compound & symmetry & case & theory & result \\
\hline
TiNb2Bi & Cmcm & - & r2SCAN & plasma frequency 2.38 eV; rms Fermi velocity 2.28 ×10⁵ m/s; resistivity times mean free path 22.8 ×10⁻¹⁶ Ω m²; lowest plasma frequency 1.88 eV; highest plasma frequency 2.78 eV; resistivity times mean free path along best axis 17.9 ×10⁻¹⁶ Ω m² \\
TaS₄At & P-1 & - & r²SCAN+rVV10 & computed band gap with spin-orbit coupling 0.00 eV \\
Sr2TiPt4Ge3 & P-4m2 & - & r2SCAN & electrons per atom (filled shells, Ge 4p) 3.1; band centre from the Fermi level (filled shells, Ge 4p) -3.61 eV \\
Na₅TaO₅ & C2/c & temperature: 300 K & r2SCAN & median free path (heat carriers) 21 nm; median speed (heat carriers) 2.7 km/s; median lifetime (heat carriers) 6.8 ps \\
Ba₂Ag₂Al & C2/c & - & r2SCAN & mean Bader charge (Ba) 1.12 e; mean Bader charge (Ag) -1.03 e; mean Bader charge (Al) -0.17 e \\
AuGeP₂ & I-42d & - & vdW-DF3-opt2 & density of states within about 0.2 eV of the Fermi level 0.485 states/eV per atom \\
Ba₂BiCmO₆ & P2₁/c & - & r²SCAN shifted to the HSE06 gap & computed onset above band gap 0.43 eV; onset of direct absorption at 10 per μm 2.88 eV; direct absorption at 589 nm 0.00 per μm; efficiency of an ideal solar cell 0.5 μm thick by direct absorption 7.9 % \\
TiBiSb & Fmmm & - & r2SCAN & interband ε2 (0.5 eV) 44; interband ε2 (0.75 eV) 42; interband ε2 (1 eV) 33; interband ε2 (1.25 eV) 35; interband ε2 (1.5 eV) 33; interband ε2 (2 eV) 31 \\